Computed values

germanium(II) telluride (GeTe) in No. 156; r²SCAN+rVV10; Ge 4s projected DOS at the Fermi level (states/eV per Ge atom): 0.021; Ge 4p projected DOS at the Fermi level (states/eV per Ge atom): 0.092; Te 5s projected DOS at the Fermi level (states/eV per Te atom): 0.004; Te 5p projected DOS at the Fermi level (states/eV per Te atom): 0.082
Mo₇Ta in No. 123; DFT (r2SCAN); resistivity ρ at 300 K: 7.0 μΩ-cm
pyrite-type copper disulphide; r²SCAN with the coupling to phonons; electronic heat capacity coefficient γ_el (r2SCAN functional): 5.19 mJ/(mol K²)
P₉Sb in No. 11; hybrid DFT (HSE06); calculated E_g: 1.63 eV
film of RhSb on SiGe(110); r²SCAN with HSE06 band edges (remark: this method failed its lab check); electron barrier height: 0.84 eV; hole barrier height: 0.19 eV
Ca₃Pb in No. 221, free carriers (electrons); r²SCAN+SOC (remark: The undoped crystal's own electrons and holes change the coefficient by 10 μV/K or more up to 10²⁰ per cm³ at 300 K, up to 10²⁰ at 600 K and up to 10²⁰ at 900 K, and the second set's often at heavier doping and lower temperature too. Those values hang on the overlap, and on giving electrons and holes the same relaxation time. r2SCAN can close a real gap. HSE06 gives these bands no gap); peak τ-scaled power factor σS²/τ at room temperature: 2.8 ×10¹⁰ W/(m K² s); peak τ-scaled power factor σS²/τ at 600 K: 10 ×10¹⁰ W/(m K² s); peak τ-scaled power factor σS²/τ at 900 K: 22 ×10¹⁰ W/(m K² s)
Ca3SnTe4 in P4/mmm, holes; HSE06+SOC; S at carrier concentration 1e+18 cm⁻³ and T = 900 K: 461 μV/K; S at carrier concentration 1e+19 cm⁻³ and T = 900 K: 302 μV/K; S at carrier concentration 1e+20 cm⁻³ and T = 900 K: 122 μV/K
LaNi2Ga4 in Pnma; DFT (r2SCAN); occupation n_5d per La atom: 2.2; mean energy of the filled lanthanum 5d states measured from the Fermi level: -2.40 eV; occupation n_4f per La atom: 0.2; mean energy of the filled lanthanum 4f states measured from the Fermi level: -1.59 eV; occupation n_3d per Ni atom: 8.9; mean energy of the filled nickel 3d states measured from the Fermi level: -2.02 eV
B₆F₂O₁₁Sr₃ in No. 4, Fᵢ; r²SCAN with HSE06 band edges; donor level (+/0) above E_v: 0.56 eV; donor level (+/0) below E_c: 6.68 eV; acceptor level (0/-) above E_v: 1.03 eV; acceptor level (0/-) below E_c: 6.21 eV
Am₂Mn₂O₇Ra in No. 139; r²SCAN+U; formation energy from the elements: -2.71 eV per atom
CuPSe₂ in No. 62; DFT (r2SCAN); spectral reflectance R(λ) at 450 nm: 29 %; spectral reflectance R(λ) at 550 nm: 29 %; spectral reflectance R(λ) at 633 nm: 33 %; spectral reflectance R(λ) at 650 nm: 33 %
RbLiF2 in C2/c; hybrid DFT (HSE06); calculated E_g: 8.58 eV
GaIr₂SiSr₂ in No. 99; DFT (r2SCAN); shear modulus μ: 38.3 GPa; modulus of elasticity in tension: 90.3 GPa; Poisson's coefficient ν: 0.18; ρ: 7.85 g/cc; modulus of hydrostatic compression: 31.7 GPa; universal anisotropy index (5G_V/G_R + K_V/K_R − 6): 3.2
molybdenum(IV) fluoride (MoF₄) in No. 14; r²SCAN+U+rVV10; mean atomic volume: 12.9 Å³ per atom
SrPb2O2Se in P21/m, at 600 K; DFT (r2SCAN); v_median of heat carriers along the axis of smallest κ: 0.93 km/s; κ-weighted median phonon lifetime for transport along the least conductive direction: 4.6 ps
CaHfTi2O7 in P-1; r²SCAN+SOC; energy separation of the spin-split valence bands: 0.00 meV; valence-band spin-splitting strength α_v: 0.00 eV Å; conduction-band spin splitting Δ_c: 0.00 meV; SOC-induced spin-splitting parameter α (conduction band): 0.00 eV Å
Li₂O₄Rb₂Rh in No. 12; DFT (r2SCAN); local magnetic moment on Rh: 0.55 μB
CdCu₂S₃SeSi in No. 8; strained cells' stresses (r²SCAN); longitudinal elastic constant c_l (input to AMSET): 117 GPa
KSbSn in No. 186, holes; HSE06+SOC; peak relaxation-time-normalized power factor at room temperature with S at least 100 μV K⁻¹ in absolute value: 2.9 ×10¹⁰ W/(m K² s)
Hf3O in R-3c; Ziman's formula (on r²SCAN's electron-phonon coupling, with PBEsol's spin-orbit correction); relative increase in electron-phonon resistivity with temperature at room temperature in r²SCAN (spin-orbit correction included, if any): 0.366 % per K
AlAs₃Ca₂Pt₇ in No. 119; DFT (r2SCAN); occupation n_5d per Pt atom: 9.0; mean energy of the filled platinum 5d states measured from the Fermi level: -3.71 eV; occupation n_3p per Al atom: 2.1; mean energy of the filled aluminum 3p states measured from the Fermi level: -4.99 eV; occupation n_4s per As atom: 1.6; mean energy of the filled arsenic 4s states measured from the Fermi level: -12.27 eV
iron arsenide sulfide (FeAsS) in No. 31; DFT (r2SCAN); formation energy from the elements: -0.35 eV per atom
tetragonal cerium dicarbide in No. 139; DFT (r2SCAN); C_abs/V of a small sphere in water (400–700 nm): 44 μm²/μm³; C_abs/V of a small sphere in water (700–1350 nm): 7.3 μm²/μm³
Ba₂ZrO₄(110) (I4/mmm) with a niobium pentoxide (100) (C2/c) overlayer; r²SCAN+rVV10; interfacial work of separation: 1.43 J/m²; shortest interfacial contact distance: 1.95 Å; interface dipole barrier: 2.00 eV
TaRuNi4 in F-43m; DFT-PBEsol; bulk elastic modulus: 268 GPa
BaO₉S₃ in No. 4; DFT (r2SCAN); largest effective transverse piezoelectric coefficient of a clamped film: 0.13 C/m2; energy-harvesting figure of merit FOM_max: 0.33 GPa
I₂Te₂Zr in No. 12; r²SCAN+rVV10; convex hull distance ΔE_hull: 13 meV/atom; cohesive energy: 3.63 eV per atom; ρ: 5.68 g/cc; formation energy with SOC: -0.843 eV per atom
ordered In₁.₅Ga₀.₅O₃ in No. 148, (10-11)-oriented surface, terminated by a half layer of Ga, with O beneath, from the bulk band edges; DFT (r2SCAN); CBM depth below vacuum: 5.02 eV
Al₂BiO₆Y in No. 31, Naᵢ; the study of a defect (r²SCAN, against HSE06's band edges, with one trapped carrier's self-interaction removed); formation energy of the defect with the Fermi level at mid-gap, under growth conditions that favour it: 5.30 eV; E_f(Na_i) at E_F = E_VBM + E_g/2 with μ_Na at its elemental value: 3.49 eV
BaCaGe₆Ir₂ in No. 38, under an applied pressure of 12 GPa; r²SCAN+SOC; density of states within about 0.2 eV of the Fermi energy: 0.339 states/eV per atom
niobium(100) (Im-3m) with a Si₂CN₄(100) (Aea2) overlayer; r²SCAN+rVV10 (remark: this method missed its lab check); film k-value (static, out-of-plane): 5.14
CuGaBr4 in P-42c; r²SCAN+rVV10; electric field gradient V_zz at Cu: -0.61 ×10²¹ V/m²; η_Q(Cu): 0.00; magnitude of the Cu quadrupole coupling constant: 3.25 MHz; max. NQR freq. (Cu): 1.62 MHz; electric field gradient V_zz at Ga: -0.36 ×10²¹ V/m²; η_Q(Ga): 0.78